First-principles data

orthorhombic SrAuIn₂ in No. 63 by r²SCAN → C_abs/V of a small sphere in water (400–700 nm) 14 μm²/μm³, C_abs/V of a small sphere in water (700–1350 nm) 5.8 μm²/μm³
Pd4Au3Sb in I4/mmm by r²SCAN → C_abs/V of a small sphere in water (400–700 nm) 20 μm²/μm³, C_abs/V of a small sphere in water (700–1350 nm) 5.0 μm²/μm³
HfPd5Au6 in Immm by r²SCAN → C_abs/V of a small sphere in water (400–700 nm) 16 μm²/μm³, C_abs/V of a small sphere in water (700–1350 nm) 5.0 μm²/μm³
tetragonal ErPd₂Si₂ in No. 139 by r²SCAN → C_abs/V of a small sphere in water (400–700 nm) 27 μm²/μm³, C_abs/V of a small sphere in water (700–1350 nm) 5.7 μm²/μm³
TiTaMnCo in P4mm by r²SCAN → C_abs/V of a small sphere in water (400–700 nm) 7.3 μm²/μm³, C_abs/V of a small sphere in water (700–1350 nm) 3.8 μm²/μm³
tetragonal LaPt₂GaAl in No. 129 by r²SCAN → C_abs/V of a small sphere in water (400–700 nm) 24 μm²/μm³, C_abs/V of a small sphere in water (700–1350 nm) 5.7 μm²/μm³
monoclinic Ca₈AgIn₂ in No. 12 by r²SCAN → C_abs/V of a small sphere in water (400–700 nm) 36 μm²/μm³, C_abs/V of a small sphere in water (700–1350 nm) 6.3 μm²/μm³
tetragonal Ir₂MoGa in No. 123 by r²SCAN → C_abs/V of a small sphere in water (400–700 nm) 10 μm²/μm³, C_abs/V of a small sphere in water (700–1350 nm) 4.1 μm²/μm³
ScCo2Al in Fm-3m by r²SCAN → C_abs/V of a small sphere in water (400–700 nm) 15 μm²/μm³, C_abs/V of a small sphere in water (700–1350 nm) 5.8 μm²/μm³
La2Ir2Ga in Immm by r²SCAN → C_abs/V of a small sphere in water (400–700 nm) 13 μm²/μm³, C_abs/V of a small sphere in water (700–1350 nm) 5.6 μm²/μm³
LaCuAuIn in F-43m by r²SCAN → C_abs/V of a small sphere in water (400–700 nm) 27 μm²/μm³, C_abs/V of a small sphere in water (700–1350 nm) 3.4 μm²/μm³
Cu2ScTe3 in C2/m by r²SCAN+rVV10 → C_abs/V of a small sphere in water (400–700 nm) 13 μm²/μm³, C_abs/V of a small sphere in water (700–1350 nm) 10 μm²/μm³